Calculated properties

Task: estimate the HISS+SOC result for LaBiO3 (space group P2_1/c).
Answer: calculated band gap 2.88 eV

Q: What does PBEsol+DMFT give for Sc3CoPt2 (space group P4/mmm) (+1.5% biaxial strain in the (001) plane)?
A: The calculated band gap is 0.00 eV.

Q: What does HISS give for Rb2TiCl4Br2(101) surface (space group I4/mmm) (film thickness 11.7 Å)?
A: The calculated band gap is 3.75 eV.

Q: What does HSE06 hybrid DFT give for MgZnFe4O8 (space group R3m)?
A: The calculated band gap is 2.63 eV.

Q: What does r2SCAN meta-GGA give for RbKZrF6 (space group P-31c)?
A: The calculated band gap is 7.71 eV.

Q: What does DD-r2SCANH give for magnesium metasilicate post-perovskite (uniaxial strain ε = +1% along [010])?
A: The calculated band gap is 8.89 eV.
In the lab, unstrained MgSiO3 (enstatite, Pbca) shows a band gap of 8.8 eV (300 K, normal-incidence specular reflectance).

Q: What does r2SCAN meta-GGA give for BaPtAl2 (space group R-3m)?
A: The calculated band gap is 0.00 eV.

Q: What does HSE06 hybrid DFT give for BaCuNiF7 (space group C2)?
A: The calculated band gap is 1.93 eV.

Task: estimate the HSE06 hybrid DFT result for LaBiO2Cl2 (space group P4mm).
Answer: calculated band gap 3.54 eV

Q: What does HSE06 hybrid DFT give for LiSi2P3 (space group Cmc2_1)?
A: The calculated band gap is 2.17 eV.

Task: estimate the HSE06 hybrid DFT result for Li2CuAs (space group P6_3/mmc).
Answer: calculated band gap 0.00 eV

Task: estimate the HSE06 hybrid DFT result for Ba3Ru2O7 (space group Cmmm).
Answer: calculated band gap 0.00 eV

Task: estimate the PBE0 result for zinc-blende gallium phosphide (geometry optimized with r2SCAN).
Answer: calculated band gap 2.93 eV
As measured, GaP (F-43m) has a band gap of 2.26 eV (approximate).

Task: estimate the r2SCAN meta-GGA result for Ca2P2Se6 (space group P2_1/c).
Answer: calculated band gap 2.61 eV

Task: estimate the HSE06 hybrid DFT result for C16H12ClFO2S (space group P-1).
Answer: calculated band gap 3.44 eV

Q: What does GW (G0W0@r2SCAN) give for SrCa4O5 (space group C2/m)?
A: The calculated band gap is 6.29 eV.

Task: estimate the HSE06 hybrid DFT result for Y2BiTe (space group R-3m).
Answer: calculated band gap 0.00 eV

Q: What does r2SCAN meta-GGA give for Pt2Cu5 (space group C2/m)?
A: The calculated band gap is 0.00 eV.

Task: estimate the r2SCAN meta-GGA result for La2TeF4 (space group R-3m).
Answer: calculated band gap 2.40 eV

Task: estimate the HSE06 hybrid DFT result for Pr3TaO4Cl6 (space group P6_3/m) (remark: 4f levels left out).
Answer: calculated band gap 5.15 eV

Task: estimate the HSE06 hybrid DFT result for TiNbWAl(110) surface (space group P4mm) (film thickness 9.2 Å).
Answer: calculated band gap 0.00 eV

Q: What does HSE06 hybrid DFT give for K2RuCl4Br2(101) surface (space group I4/mmm) (film thickness 11.4 Å)?
A: The calculated band gap is 1.56 eV.

Task: estimate the r2SCAN meta-GGA result for Cu5GaO4 (space group P-1).
Answer: calculated band gap 0.00 eV

Task: estimate the r2SCAN meta-GGA result for ZnGaAlO4 (space group Imma).
Answer: calculated band gap 3.93 eV